Calculations on monoclinic ZnScInSe4 (space group #14) with r²SCAN+rVV10 yield a cell volume (28 atoms) of 721.8 Å³ and a volume per atom of 25.78 Å³.
Calculations on Sc2NiZn (space group P4/mmm) with BEEF-vdW yield a cell volume (Z = 1) of 69.89 Å³ and a volume per atom of 17.47 Å³.
Calculations on orthorhombic ordered Cd0.5Hg0.25Zn0.25S0.5Se0.5 (space group #39) with DFT-r2SCAN yield a cell volume (32 atoms) of 820.9 Å³ and a volume per atom of 25.65 Å³.
Calculations on hexagonal Zr2ZnAl3 (space group #194) with DFT-r2SCAN yield a cell volume (12 atoms) of 207.6 Å³.
With rev-vdW-DF2, we obtain for tetragonal PbI4 (space group #121) a cell volume (10 atoms) of 449.5 Å³ and a volume per atom of 44.95 Å³.
Calculations on triclinic ZnAl2Te3Se (space group #1) with r²SCAN+rVV10 yield a cell volume (Z = 1) of 201.2 Å³.
Calculations on eta-Mo3Co3N with DFT-r2SCAN yield a cell volume of 1336 Å³, a number of formula units Z of 16 and a volume per atom of 11.93 Å³.
Calculations on orthorhombic K3Ni2O4 (space group #63) with r²SCAN+U yield a cell volume of 574.2 Å³ and a number of formula units Z of 4.
With WC, we obtain for ferroelectric LiNbO3 (space group R3c) a cell volume (hexagonal axes) of 318.6 Å³ and a number of formula units Z of 6.
Calculations on purple plague (AuAl2) with DFT-r2SCAN yield a cell volume of 217.1 Å³, a number of atoms in the cell of 12 and a volume per atom of 18.09 Å³.
Calculations on rhombohedral ordered Sn0.5Ge0.5Se0.25Te0.75 (space group #160) with r²SCAN+rVV10 yield a cell volume (hexagonal axes) of 681.2 Å³ and a number of atoms in the cell of 24.
Calculations on tetragonal HfZr4Zn (space group #123) with MACE-MPA-0 (machine-learned potential) yield a cell volume (6 atoms) of 129.7 Å³.
Calculations on monoclinic ordered AgIn0.5Ga0.5O2 (space group #10) with DFT-PBE yield a cell volume (8 atoms) of 112.1 Å³.
With DFT-PBE, we obtain for CuNiS2 (space group P-6m2) a cell volume of 196.9 Å³ and a number of atoms in the cell of 12.
Calculations on CaB6 (space group Pm-3m) with HSE06+D3 yield a cell volume of 68.95 Å³, a number of atoms in the cell of 7 and a volume per atom of 9.850 Å³.
Calculations on CoPdSi4 (space group R-3m) with DFT-r2SCAN yield a cell volume (hexagonal axes) of 506.2 Å³, a number of atoms in the cell of 36 and a volume per atom of 14.06 Å³.
Calculations on orthorhombic B4N3P (space group #25) with GFN1-xTB (tight binding) yield a cell volume (Z = 1) of 58.49 Å³.
Calculations on Ba2Mn2OSe2F2 (space group I4/mmm) with DFT-r2SCAN yield a cell volume (Z = 2) of 357.5 Å³.
With DFT-r2SCAN, we obtain for monoclinic Cr2SnF7 (space group #3) a cell volume of 269.6 Å³ and a number of atoms in the cell of 20.
With SevenNet-l3i5 (machine-learned potential), we obtain for AlPO4 (space group I-4) a cell volume of 195.0 Å³ and a number of formula units Z of 2.
Calculations on tetragonal BaCu2O2 (space group #141) with rigid-ion Morse (force field) (remark: doubtful: it relaxed to a cell whose proportions differ from the given one's by over 8%) yield a cell volume of 320.9 Å³ and a number of atoms in the cell of 20.
Calculations on trigonal Ca3Zn5S5Se3 (space group #156) with DFT-r2SCAN yield a cell volume of 395.1 Å³ and a number of atoms in the cell of 16.
Calculations on CuInTeS (space group Cc) with BEEF-vdW yield a cell volume (16 atoms) of 429.0 Å³.
With DFT-HSE06, we obtain for MgCrO4 (space group Cmcm) a cell volume of 292.8 Å³ and a number of formula units Z of 4.
Calculations on triclinic In17AlMo3O36 (space group #1) with DFT-HSE06 yield a cell volume (Z = 1) of 690.8 Å³.
With DFT-PBEsol, we obtain for BaCdSe2O6 (space group R-3) a cell volume (hexagonal axes, 30 atoms) of 485.4 Å³.
Calculations on cubic LiCuO (space group #216) with DFT-r2SCAN yield a cell volume (12 atoms) of 116.0 Å³.
With DFT-PBEsol, we obtain for orthorhombic ZrTaSi2 (space group #26) a cell volume of 128.2 Å³, a number of formula units Z of 2 and a volume per atom of 16.03 Å³.
With DFT-HSE06, we obtain for cubic Nb3Ru (space group #225) a cell volume of 262.1 Å³ and a number of formula units Z of 4.
With DFT-PBE, we obtain for rhombohedral ZnSnO3 (space group #155) a cell volume (hexagonal axes) of 356.3 Å³ and a number of formula units Z of 6.
Calculations on orthorhombic Pd4Al3 (space group #71) with DFT-HSE06 yield a cell volume of 205.2 Å³ and a number of atoms in the cell of 14.
Calculations on Mo4Co3Pt3 (space group P3m1) with DFT-PBEsol yield a cell volume (10 atoms) of 139.3 Å³.